| formula | space group | functional | result |
|---|---|---|---|
| intermetallic NbRhZn | #44 | r2SCAN meta-GGA | V_zz(Zn) 2.63 ×10²¹ V/m²; Zn-site field-gradient asymmetry parameter 0.75; absolute value of the nuclear quadrupole coupling constant of zinc 7.75 MHz; highest pure quadrupole resonance frequency of zinc 2.14 MHz |
| MgPd14Ag | Amm2 | r2SCAN meta-GGA | V_zz(Mg) 0.52 ×10²¹ V/m²; Mg-site field-gradient asymmetry parameter 0.56; absolute value of the nuclear quadrupole coupling constant of magnesium 2.52 MHz; highest pure quadrupole resonance frequency of magnesium 0.718 MHz; V_zz(Ag) 6.52 ×10²¹ V/m²; Ag-site field-gradient asymmetry parameter 0.15 |
| Cu5Ge2S7 | #5 | r2SCAN meta-GGA | V_zz(Ge) 6.30 ×10²¹ V/m²; Ge-site field-gradient asymmetry parameter 0.07; absolute value of the nuclear quadrupole coupling constant of germanium 29.9 MHz; highest pure quadrupole resonance frequency of germanium 4.98 MHz |
| CsNaBe2F6 | C2/c | r2SCAN meta-GGA | V_zz(Cs) -0.25 ×10²¹ V/m²; Cs-site field-gradient asymmetry parameter 0.43; absolute value of the nuclear quadrupole coupling constant of cesium 0.020 MHz; highest pure quadrupole resonance frequency of cesium 0.004 MHz; V_zz(Na) -1.16 ×10²¹ V/m²; Na-site field-gradient asymmetry parameter 0.81 |
| Cu3TiTe2S2 | Cmm2 | r2SCAN meta-GGA | V_zz(S) -6.64 ×10²¹ V/m²; S-site field-gradient asymmetry parameter 0.48; absolute value of the nuclear quadrupole coupling constant of sulfur 11.1 MHz; highest pure quadrupole resonance frequency of sulfur 5.78 MHz |
| barium aluminum iridium oxide (Ba2AlIr3O12) | #166 | r2SCAN meta-GGA | V_zz(Ba) -3.39 ×10²¹ V/m²; Ba-site field-gradient asymmetry parameter 0.44; absolute value of the nuclear quadrupole coupling constant of barium 19.3 MHz; highest pure quadrupole resonance frequency of barium 9.97 MHz; V_zz(Al) -0.08 ×10²¹ V/m² |
| SrYNpO6 | P-31c | r2SCAN meta-GGA | V_zz(Sr) 1.73 ×10²¹ V/m²; Sr-site field-gradient asymmetry parameter 0.00; absolute value of the nuclear quadrupole coupling constant of strontium 12.8 MHz; highest pure quadrupole resonance frequency of strontium 2.13 MHz; V_zz(Y) 8.47 ×10²¹ V/m²; Y-site field-gradient asymmetry parameter 0.00 |
| RbCu2Br2Cl | #63 | r2SCAN+rVV10 | V_zz(Cl) 4.30 ×10²¹ V/m²; Cl-site field-gradient asymmetry parameter 0.13; absolute value of the nuclear quadrupole coupling constant of chlorine 8.49 MHz; highest pure quadrupole resonance frequency of chlorine 4.26 MHz |
| radium gadolinium osmium oxide (Ra2GdOsO6) | #225 | r2SCAN meta-GGA | V_zz(Ra) 0.47 ×10²¹ V/m²; Ra-site field-gradient asymmetry parameter 0.00; V_zz(Gd) -0.153 ×10²¹ V/m²; Gd-site field-gradient asymmetry parameter 0.00; absolute value of the nuclear quadrupole coupling constant of gadolinium 4.71 MHz; highest pure quadrupole resonance frequency of gadolinium 2.36 MHz |
| YCu2GeSi | I4mm | r2SCAN meta-GGA | V_zz(Y) 1.43 ×10²¹ V/m²; Y-site field-gradient asymmetry parameter 0.00; V_zz(Cu) -1.08 ×10²¹ V/m²; Cu-site field-gradient asymmetry parameter 0.06; absolute value of the nuclear quadrupole coupling constant of copper 5.73 MHz; highest pure quadrupole resonance frequency of copper 2.87 MHz |
| La3YGe2C | #71 | r2SCAN meta-GGA | V_zz(C) 0.97 ×10²¹ V/m²; C-site field-gradient asymmetry parameter 0.01 |
| barium antimonide (BaSb) | #61 | r2SCAN+rVV10 | V_zz(Ba) 8.02 ×10²¹ V/m²; Ba-site field-gradient asymmetry parameter 0.34; absolute value of the nuclear quadrupole coupling constant of barium 45.8 MHz; highest pure quadrupole resonance frequency of barium 23.3 MHz; V_zz(Sb) 42.1 ×10²¹ V/m²; Sb-site field-gradient asymmetry parameter 0.08 |
| intermetallic Zr3TiZn8 | #160 | r2SCAN meta-GGA | V_zz(Ti) -0.01 ×10²¹ V/m² |
| radium actinium iridium oxide (Ra4AcIr3O12) | #12 | r2SCAN meta-GGA | V_zz(Ac) -20.5 ×10²¹ V/m²; Ac-site field-gradient asymmetry parameter 0.25 |
| K3P (potassium phosphide) | #194 | r2SCAN+rVV10 | V_zz(P) 0.83 ×10²¹ V/m²; P-site field-gradient asymmetry parameter 0.00 |
| intermetallic Sc4AgInAl2 | #166 | r2SCAN meta-GGA | V_zz(Ag) 1.06 ×10²¹ V/m²; Ag-site field-gradient asymmetry parameter 0.00; V_zz(In) -1.00 ×10²¹ V/m²; In-site field-gradient asymmetry parameter 0.00; absolute value of the nuclear quadrupole coupling constant of indium 18.7 MHz; highest pure quadrupole resonance frequency of indium 3.12 MHz |
| zirconium copper germanide (Zr3Cu4Ge4) | #71 | r2SCAN meta-GGA | V_zz(Cu) -1.56 ×10²¹ V/m²; Cu-site field-gradient asymmetry parameter 0.52; absolute value of the nuclear quadrupole coupling constant of copper 8.29 MHz; highest pure quadrupole resonance frequency of copper 4.33 MHz |
| Na3MnSiO4(CO3) | #11 | r2SCAN+U | V_zz(Mn) 2.97 ×10²¹ V/m²; Mn-site field-gradient asymmetry parameter 0.97; absolute value of the nuclear quadrupole coupling constant of manganese 23.7 MHz; highest pure quadrupole resonance frequency of manganese 6.30 MHz; V_zz(Si) -1.83 ×10²¹ V/m²; Si-site field-gradient asymmetry parameter 0.34 |
| intermetallic Zr4IrAg | #123 | r2SCAN meta-GGA | V_zz(Ag) -5.52 ×10²¹ V/m²; Ag-site field-gradient asymmetry parameter 0.00 |
| intermetallic Y2Pt3Sn5 | #72 | r2SCAN meta-GGA | V_zz(Y) -3.83 ×10²¹ V/m²; Y-site field-gradient asymmetry parameter 0.14 |
| intermetallic Mg3Ag12Ga | #123 | r2SCAN meta-GGA | V_zz(Ga) -0.56 ×10²¹ V/m²; Ga-site field-gradient asymmetry parameter 0.00; absolute value of the nuclear quadrupole coupling constant of gallium 2.31 MHz; highest pure quadrupole resonance frequency of gallium 1.16 MHz |
| intermetallic ScHf3Mo8 | #160 | r2SCAN meta-GGA | V_zz(Sc) 0.05 ×10²¹ V/m²; Sc-site field-gradient asymmetry parameter 0.00; absolute value of the nuclear quadrupole coupling constant of scandium 0.241 MHz; highest pure quadrupole resonance frequency of scandium 0.052 MHz |
| intermetallic Sc3IrIn3Sn2 | #189 | r2SCAN meta-GGA | V_zz(Sc) -1.85 ×10²¹ V/m²; Sc-site field-gradient asymmetry parameter 0.19; absolute value of the nuclear quadrupole coupling constant of scandium 9.83 MHz; highest pure quadrupole resonance frequency of scandium 2.10 MHz; V_zz(In) -15.2 ×10²¹ V/m²; In-site field-gradient asymmetry parameter 0.19 |
| Sc3Ir4Ga | Pmmm | r2SCAN meta-GGA | V_zz(Ga) 2.81 ×10²¹ V/m²; Ga-site field-gradient asymmetry parameter 0.73; absolute value of the nuclear quadrupole coupling constant of gallium 11.6 MHz; highest pure quadrupole resonance frequency of gallium 6.32 MHz |